According to r2SCAN+U, Sr₂MnTiO₆ [Fm3̄m] has a S_vib at 50 K of 9 J/(mol K), a S_vib at 100 K of 45 J/(mol K), a S_vib at 200 K of 128 J/(mol K), a S_vib at 298 K of 199 J/(mol K), a S_vib at 600 K of 352 J/(mol K) and a S_vib at 1000 K of 474 J/(mol K). According to r2SCAN+rVV10, Mg₂SnBi [Cmcm] has an E_hull of 133 meV per atom, an E_coh of 2.52 eV/atom, a DOS at the Fermi level of 0.31 per eV per atom, a bare Sommerfeld coefficient of 2.92 mJ/(mol K²), a density of 5.79 g cm⁻³ and a formation energy per atom including spin-orbit coupling of -0.114 eV/atom. According to r2SCAN, CuMg₂(AsO₄)₂ [P1̄] has a S_vib at 50 K of 13 J/(mol K), a S_vib at 100 K of 52 J/(mol K), a S_vib at 200 K of 146 J/(mol K), a S_vib at 298 K of 228 J/(mol K), a S_vib at 600 K of 413 J/(mol K) and a S_vib at 1000 K of 568 J/(mol K). According to a learned potential, harmonic, at constant volume, on a structure that the potential relaxed and DFT didn't, Sc₂Si₃O₉ [P6₃/mcm] has a harmonic heat capacity at 298 K by a learned potential of 223 J/(mol K). According to r2SCAN+rVV10, anti-Th3P4-type Yb₄As₃ has an E_hull of 0.0 meV per atom, an E_coh of 4.13 eV/atom, a DOS at the Fermi level of 2.07 per eV per atom, a bare Sommerfeld coefficient of 34.23 mJ/(mol K²), a density of 9.26 g cm⁻³ and a formation energy per atom including spin-orbit coupling of -1.549 eV/atom. Measurements on it find a density of 8.977 g/cm³ (anti-Th3P4 type, X-ray diffraction). Measurements on Yb4As3 (trigonal charge-ordered, R3c) find a Sommerfeld coefficient of 200.2 mJ/(mol K²) (low temperature, approximate value). According to r2SCAN, Ca₃Ni₂Ga₃ [Cmcm] has an E_hull of 41 meV per atom, an E_coh of 3.46 eV/atom, a DOS at the Fermi level of 0.47 per eV per atom, a bare Sommerfeld coefficient of 8.80 mJ/(mol K²) and a density of 4.49 g cm⁻³. According to r2SCAN+U, CaMnSbO6 [P-31c] has a C_v(50 K) of 24.3 J/(mol K), a C_v(100 K) of 66.6 J/(mol K), a C_v(200 K) of 134.1 J/(mol K), a C_v(298 K) of 171.0 J/(mol K), a C_v(600 K) of 207.9 J/(mol K) and a C_v(1000 K) of 218.7 J/(mol K). At the r2SCAN level, CaRh₄In₆ [I4̄2m] shows an E_hull of 95 meV per atom, an E_coh of 3.93 eV/atom, a DOS at the Fermi level of 0.55 per eV per atom, a bare Sommerfeld coefficient of 14.3 mJ/(mol K²) and a density of 8.01 g cm⁻³. According to r2SCAN, MgZr(PO4)2·4H2O [P-1] has a S_vib at 50 K of 19 J/(mol K), a S_vib at 100 K of 77 J/(mol K), a S_vib at 200 K of 209 J/(mol K), a S_vib at 298 K of 326 J/(mol K), a S_vib at 600 K of 600 J/(mol K) and a S_vib at 1000 K of 845 J/(mol K). At the r2SCAN level, YbCuGe [P6₃/mmc] shows an E_hull of 16 meV per atom, an E_coh of 3.88 eV/atom, a DOS at the Fermi level of 1.58 per eV per atom, a bare Sommerfeld coefficient of 11.16 mJ/(mol K²), a density of 8.95 g cm⁻³ and a formation energy per atom including spin-orbit coupling of -0.632 eV/atom. In experiments on YbCuGe (hexagonal), the Sommerfeld coefficient is 1.35 mJ/(mol K²) (specific heat) and the density is 9.49 g/cm³ (298 K). At the r2SCAN level, Sc4Zn3Ga [R-3m] shows an E_hull of 0.0 meV per atom, an E_coh of 3.40 eV/atom, a DOS at the Fermi level of 0.75 per eV per atom, a bare Sommerfeld coefficient of 14.08 mJ/(mol K²) and a density of 5.00 g cm⁻³. According to PBEsol+DMFT, VIrO₄ [Cmmm] has a γ of 30.708 mJ/(mol K²).